Calculated properties

Nb3MoCo8 intermetallic (P-4m2)
functional: r2SCAN meta-GGA
remark: another spin order may be lower
total spin moment: 13.92 μB per formula unit

calcium platinum tantalum oxide Ca7PtTa16O48 (I4/mmm)
functional: r2SCANh
total spin moment: 0.00 μB per formula unit

hafnium chromium silicide HfCrSi (Pnma)
functional: DFT (PBE)
total spin moment: 0.00 μB per formula unit

AuO2 (P42/mnm)
functional: r2SCAN meta-GGA
total spin moment: 0.00 μB per formula unit

Fe10CoZn intermetallic (P4/mmm)
functional: r2SCAN meta-GGA
total spin moment: 28.35 μB per formula unit

RbY3Te5 (C2/m)
functional: r2SCAN+rVV10
total spin moment: 0.00 μB per formula unit

vanadium arsenide V6As (Cmmm)
functional: DFT (PBEsol)
total spin moment: 0.00 μB per formula unit

ZnAl4P4S (P3m1)
functional: r2SCAN meta-GGA
total spin moment: 0.00 μB per formula unit

KAlH3 (R-3m)
functional: r2SCAN meta-GGA
total spin moment: 0.00 μB per formula unit

V3Se4 (P63/m)
functional: r2SCAN meta-GGA
total spin moment: 0.00 μB per formula unit

KAg intermetallic (Fm-3m)
functional: r2SCAN+rVV10
total spin moment: 0.00 μB per formula unit

Fe3Pt (R-3m)
functional: DFT-LDA
total spin moment: 8.21 μB per formula unit

titanium tungsten nitride Ti3WN5 (P3m1)
functional: r2SCAN meta-GGA
total spin moment: 0.00 μB per formula unit

Gd2Os intermetallic (I4/mmm)
functional: r2SCAN+rVV10
total spin moment: 0.00 μB per formula unit

molybdenum iron boride MoFe3B4 (Pmmn)
functional: r2SCAN meta-GGA
remark: the magnetic order is undecided
total spin moment: 0.00 μB per formula unit

Ca9Ag2Zn7 intermetallic (Pmmm)
functional: r2SCAN meta-GGA
total spin moment: 0.00 μB per formula unit